Computed values

With r²SCAN, we obtain for trigonal Hf2N2Se (#164) a magnitude of the N quadrupole coupling constant of 0.407 MHz, a position of the highest-frequency peak in the nitrogen NQR spectrum of 0.305 MHz, an electric field gradient Vzz at Se of 8.92 ×10²¹ V/m² and an electric field gradient asymmetry η at the selenium nucleus of 0.00.

With r²SCAN+rVV10, we obtain for Rb2KZnCl5 (I4/mcm) an average volume per atom of 28.7 Å3/atom.

Calculations on SrAu3Zn2 (P6/mmm) with r²SCAN yield a mean Bader atomic volume of strontium of 19.6 Å³, a mean Bader atomic volume of gold of 24.5 Å³ and a mean Bader atomic volume of zinc of 13.9 Å³.

Calculations on AgAlSiO4 (I-4) with PBEsol yield an incompressibility of 79 GPa.

With r²SCAN, we obtain for CaLaZn3 (Cmcm) a Ca 3d partial density of states at the Fermi level per eV per Ca atom of 0.73, a La 5d partial density of states at the Fermi level per eV per La atom of 1.63, a La 4f partial density of states at the Fermi level per eV per La atom of 0.14 and a Zn 3d partial density of states at the Fermi level per eV per Zn atom of 0.009.

With r²SCAN+rVV10, we obtain for tetragonal Y4Ni3Bi8 (#115) an average volume per atom of 25.1 Å3/atom.

With r²SCAN + spin-orbit coupling, we obtain for MgIn2Se4 (R-3m) (remark: The undoped crystal's own electrons and holes change the coefficient by 10 μV/K or more up to 10¹⁹ per cm³ at 900 K, and the second set's often at heavier doping and lower temperature too. Those values, of which some even have their sign reversed, hang on the gap, and on giving electrons and holes the same relaxation time. r2SCAN usually makes a gap too narrow. HSE06 gives these bands a gap of 1.17 eV) an undoped Seebeck coefficient α at 600 K (scattering rate ∝ DOS) of -620 μV/K and an undoped Seebeck coefficient α at 900 K (scattering rate ∝ DOS) of -404 μV/K.

Calculations on tetragonal CaMg4Sn5 (#123) with r²SCAN yield a width of the hyperbolic frequency range of 0.00 eV and an average interband contribution to Im(ε) in the 800–2500 nm range of 35.